First-principles data

Formula	Space group	Case	Theory	Remark	Result
magnesium rhodium gallium boride Mg2Rh5GaB2	P4/mbm, tetragonal	-	r²SCAN	metallic, and in good metals electrons carry most of the heat	Pugh's ratio B/G 2.00; longitudinal sound velocity 6.23 km s⁻¹; S-wave velocity VS 3.41 km s⁻¹; Debye sound velocity vD 3.80 km s⁻¹; Debye temperature 486 K; minimum lattice thermal conductivity κ_min 1.3 W/mK
YCd4O(BO3)3	Cm	(010) surface, ending in O over B	r²SCAN	-	specific surface energy 1.26 J/m2
RbUGeO5	C2/c, monoclinic	-	r2SCAN+U	-	modulus of the germanium nuclear quadrupole coupling e²Qq/h 7.35 MHz; Ge NQR frequency ν_NQR (highest line) 1.18 MHz
Ba3Nb2O2(PO4)4	P-1, triclinic	-	r2SCAN shifted to the HSE06 gap	-	589 nm refractive index along an indicatrix axis inclined at 34° to a 1.73; principal refractive index at 589 nm (38° from b) 1.76; principal refractive index at 589 nm (axis inclined 26° to c) 1.79